formula, symmetry, case, functional, remark, result
CrF5, "P2_12_12_1, #19", -, r2SCAN+U+rVV10, -, a-axis hole effective mass 8.7 m_e
Rh2LaP2, "P3_221, #154", "neutral interstitial rhodium (Rh_i), supercell size: 30 atoms", DFT-r2SCAN, -, average DOS within approximately ±0.4 eV of the Fermi level 0.449 states/eV per atom
CrPdAgO4, "Imma, #74", -, DFT-HSE06, -, calculated min. direct gap 1.57 eV
SnLaOS2, "P4/nmm, #129", -, DFT-r2SCAN, -, "unscreened plasma frequency 3.28 eV; Fermi velocity vF (rms) 6.43 ×10⁵ m/s; ρ·λ 30.0 ×10⁻¹⁶ Ω m²; minimum plasma frequency 0.21 eV; ωp,max 4.02 eV; product of bulk resistivity and mean free path (ρ0λ) along the optimal axis 20.0 ×10⁻¹⁶ Ω m²"
SnNiBaGe2, "I4mm, #107", -, DFT-HSE06, -, calculated electronic band gap 0.0 eV
CrMnSr2O6, "Fm-3m, #225", -, r2SCAN+U, -, Re εr at 633 nm wavelength 8.4; imaginary part of the dielectric function at 633 nm 2.8
Ga2Al2Ca2Ba, "R-3m, #166", -, DFT-r2SCAN, -, crystallographic density Dx 3.573 g cm⁻³; nearest-neighbor distance averaged over all atoms 2.892 Å; cell parameter a 4.560 Å; unit-cell edge length c 31.82 Å; mean distance d_avg of the 3 nearest atoms from the Al site 2.644 Å
K2SnCl4·H2O, "Pnma, #62", -, DFT-r2SCAN, -, Vzz(K) -1.31 ×10²¹ V/m²; asymmetry parameter of the electric field gradient at K 0.45; magnitude of CQ(K) 1.91 MHz; highest ν_NQR(K) 0.988 MHz; Vzz(Sn) -13.0 ×10²¹ V/m²; asymmetry parameter of the electric field gradient at Sn 0.04
"film of silver gallium selenide (110) [I-42d] on cadmium silicon arsenide (110) [I-42d], fit 3", -, -, r2SCAN+rVV10 with HSE06 band edges, this method missed its lab check, VBO (AgGaSe2 − CdSiAs2) -0.48 eV; CBO (AgGaSe2 − CdSiAs2) -0.55 eV
CrIn2LiBr6, "P2_1/c, #14", -, r2SCAN+U+rVV10, -, number of electrons in occupied 5s states per In atom 2.0; centroid of the occupied In 5s PDOS (E_VBM = 0) -2.23 eV; number of electrons in occupied 5p states per In atom 0.8; number of electrons in occupied 3d states per Cr atom 4.5; centroid of the occupied Cr 3d PDOS (E_VBM = 0) -3.22 eV; number of electrons in occupied 4p states per Br atom 5.4
MgGeP2, "Pna2_1, #33", -, DFT-r2SCAN, -, heat of formation -0.4 eV/atom
ZnSrBa, "P4/mmm, #123", -, DFT-r2SCAN, -, heat of formation -0.1 eV/atom
NiCu2Sn4, C2/m, -, DFT-r2SCAN, -, DOS at EF with SOC 0.33 per eV per atom
RuPd2Te2, "Ibam, #72", -, DFT-r2SCAN, -, calculated electronic band gap 0.0 eV
YSm2Cd, "P4mm, #99", -, PET-OMat-S (machine-learned potential), -, volume 30 Å3/atom
AuAgCaSr, "Amm2, #38", -, DFT-r2SCAN, -, Sr 4d projected DOS at the Fermi level (states/eV per Sr atom) 0.78; Ca 3d projected DOS at the Fermi level (states/eV per Ca atom) 0.53; Ag 4d projected DOS at the Fermi level (states/eV per Ag atom) 0.031; Au 5d projected DOS at the Fermi level (states/eV per Au atom) 0.044